## La3Cd2 (I4/mmm)
MS0 results
volume of the conventional unit cell: 307.6 Å³
number of formula units Z: 2

## ScOs$_2$Ge$_2$ (I4/mmm)
DFT (PBEsol) results
volume of the unit cell (Z = 2): 168.0 Å³
volume per atom: 16.80 Å³

## Cd2Ge2AsP2Sb (C2)
B3LYP+SOC results
cell volume V (16 atoms): 424.5 Å³

## Ga$_4$SnO$_8$ (C2/m)
DFT (PBE) results
unit cell volume (26 atoms): 316.9 Å³

## NiAs-type NbS (P6$_3$/mmc)
PET-OMat-S (machine-learned potential) results
unit-cell volume: 62.78 Å³
number of atoms in the cell: 4

## MgV$_2$O$_5$ (Cmcm)
PBE0 results
unit cell volume: 403.2 Å³
number of atoms in the cell: 32

## ZrHfN2 (P4/mmm)
DFT (PBEsol) results
unit-cell volume: 46.25 Å³
number of atoms in the cell: 4

## Cu$_9$In$_4$ (P$\bar{4}$3m)
PET-OMAD-S (machine-learned potential) results
conventional cell volume: 742.0 Å³
number of atoms in the cell: 52

## Pb$_3$SI$_3$Br (P2$_1$/m)
HSE06+D3 results
conventional cell volume (Z = 2): 532.2 Å³
volume per atom: 33.26 Å³

## Ir$_2$CoNiGe$_8$ (I4/mmm)
HSE12s results
conventional cell volume (Z = 2): 379.1 Å³

## Li2MgZrSe4 (P2/m)
DFT (PBEsol) results
unit cell volume (8 atoms): 160.0 Å³

## Ga$_3$Al$_2$N$_2$Sb$_2$P (Cm)
DFT (r2SCAN) results
volume of the conventional unit cell (Z = 2): 372.5 Å³

## Gd$_3$Cu$_5$ (Cmcm)
DFT (r2SCAN) results
volume of the unit cell: 622.1 Å³
number of atoms in the cell: 32
volume per atom: 19.44 Å³

## Na2La2SnSe5 (C2/m)
r2SCAN+rVV10 results
unit cell volume (40 atoms): 1112 Å³

## Cs$_2$PbSn$_2$Te$_4$ (C2/m)
DFT (r2SCAN) results
cell volume V: 733.1 Å³
number of formula units Z: 2

## elpasolite Rb$_2$NaCuF$_6$
DFT (r2SCAN) results
unit cell volume (Z = 4): 583.2 Å³

## WRuIr$_2$ (Ama2)
r2SCAN+D3(BJ)-ATM results
unit cell volume: 227.6 Å³
number of formula units Z: 4

## In4O4TeSe (Cmmm)
DFT (r2SCAN) results
unit-cell volume: 340.4 Å³
number of atoms in the cell: 20

## LiMgH4 (P4/mmm)
DFT (r2SCAN) results
cell volume (6 atoms): 48.30 Å³

## Sc$_6$Zn$_5$In (Cmmm)
DFT (PBEsol) results
volume of the unit cell (Z = 2): 447.7 Å³
volume per atom: 18.66 Å³

## Ga$_2$GeS (I$\bar{4}$2d)
DFT (r2SCAN) results
unit-cell volume: 353.1 Å³
number of formula units Z: 4

## Li$_8$SiO$_6$ (P6$_3$cm)
DFT (r2SCAN) results
unit-cell volume: 265.8 Å³
number of formula units Z: 2
volume per atom: 8.860 Å³

## L12 ZrIr$_3$
hybrid DFT (HSE06) results
unit cell volume: 61.04 Å³
number of formula units Z: 1

## calcite-type VBO$_3$
r2SCAN+rVV10 results
volume of the conventional unit cell (hexagonal axes): 266.4 Å³
number of atoms in the cell: 30
volume per atom: 8.880 Å³